Simulation summary

[r2SCAN+rVV10] orthorhombic TiMo in Pmmn: unit-cell volume (Z = 8) = 254.0 Å³